Simulation summary

- TiNbF₆ [Fm-3m, No. 225]: SevenNet-l3i5 (machine-learned potential) mean atomic volume 16.8 Å^3/atom
- YTiS₃ [Pnma, No. 62]: r²SCAN principal EFG component Vzz at the Y site -6.11 ×10²¹ V/m², asymmetry parameter η of the Y EFG tensor 0.38, principal EFG component Vzz at the Ti site 3.86 ×10²¹ V/m², asymmetry parameter η of the Ti EFG tensor 0.80, Ti quadrupolar coupling magnitude 23.1 MHz, highest NQR transition frequency for Ti 4.60 MHz
- Li3AlAs2 [Ibam]: r²SCAN shifted to the HSE06 gap calculated optical absorption onset relative to Eg 0.76 eV, direct absorption onset at α = 10 μm⁻¹ 2.97 eV, absorption coefficient at 589 nm from direct transitions 0.057 per μm, ideal solar cell efficiency for a 0.5 μm thick absorber with direct absorption only 9.7 %
- SrCa₂CdO₄ [R-3m, No. 166], temperature: 300: r²SCAN r2SCAN-BTE phonon thermal conductivity at 300 K, maximised over all directions 7.72 W/m-K, lattice contribution to the thermal conductivity at 300 K (directional average, single isotope per element, r2SCAN + BTE) 6.89 W/m-K, proportion of the scattering of heat-conducting phonons due to four-phonon processes at 300 K with the r²SCAN meta-GGA 10.1 %, phonon mean-free-path at a normalised accumulated thermal conductivity of 0.5 at 300 K (Peierls–Boltzmann equation, r²SCAN) 17.8 nm, aa component of the lattice thermal conductivity tensor at 300 K (BTE with r2SCAN force constants) 7.72 W/m-K, κph(300 K) parallel to b from the Peierls–Boltzmann equation at the r²SCAN level 7.72 W/m-K